CH3NH3InCl3 (Pm, no. 6) by r2SCAN+rVV10 => ΔE_hull 70 meV/atom, cohesion energy 3.43 eV/atom, total density of states (TDOS) at EF 0.07 per eV per atom, band value of the electronic specific heat coefficient 2.2 mJ/(mol K²), density ρ 2.60 g/cm3
Ni2Sr3 (Cmmm, no. 65) by DFT-r2SCAN => ΔE_hull 88 meV/atom, cohesion energy 2.88 eV/atom, total density of states (TDOS) at EF 0.57 per eV per atom, band value of the electronic specific heat coefficient 6.75 mJ/(mol K²), density ρ 3.99 g/cm3
Bi2TaTi4 (I4/mcm, no. 140) by DFT-r2SCAN => ΔE_hull 137 meV/atom, cohesion energy 4.54 eV/atom, total density of states (TDOS) at EF 0.72 per eV per atom, band value of the electronic specific heat coefficient 11.90 mJ/(mol K²), density ρ 8.77 g/cm3, SOC-corrected formation energy -0.059 eV/atom
YLa2Se3 (Fddd, no. 70) by r2SCAN+rVV10 => ΔE_hull 6 meV/atom, cohesion energy 5.68 eV/atom, total density of states (TDOS) at EF 0.56 per eV per atom, band value of the electronic specific heat coefficient 7.92 mJ/(mol K²), density ρ 6.29 g/cm3